Simulation summary

When ordered In0.25Ga0.75Se in P3m1 is calculated with SevenNet-l3i5+D3(BJ) (machine-learned potential), the unit cell volume (8 atoms) is 205.6 Å³.

When AlSr2Ba in P4mm is calculated with r²SCAN, the unit cell volume (4 atoms) is 182.9 Å³.

We ran r²SCAN on YPdAl in Pbcm and found that its unit cell volume is 238.9 Å³ and its number of formula units Z is 4.

When In2ZnCsSb3 in P42/mmc is calculated with r²SCAN+rVV10, the volume of the unit cell is 491.5 Å³, the number of atoms in the cell is 14 and the volume per atom is 35.11 Å³.

We ran PBEsol on Ta2O5 in Pmmn and found that its unit-cell volume is 193.5 Å³ and its number of formula units Z is 2.

We ran r²SCAN on ReSrO4Cl in Pmn21 and found that its cell volume V is 233.8 Å³ and its number of formula units Z is 2.

We ran HSE06 on NiMo7 in Im-3m and found that its unit cell volume is 238.1 Å³ and its number of formula units Z is 2.

We ran SevenNet-0 (machine-learned potential) on CuMgO2 in I41/amd and found that its cell volume (Z = 4) is 158.9 Å³.

We ran r²SCAN on CuGaAlPN4 in I-4 and found that its volume of the conventional unit cell (16 atoms) is 163.0 Å³.

We ran BEEF-vdW on Ga4Ir2Mn in R-3m and found that its volume of the conventional unit cell (hexagonal axes) is 329.3 Å³ and its number of atoms in the cell is 21.

When Fe4GdBaO7 in P21 is calculated with r²SCAN+U, the unit-cell volume (Z = 2) is 372.1 Å³.

When Hf5O9S in P21/c is calculated with r²SCAN, the cell volume (Z = 4) is 695.4 Å³.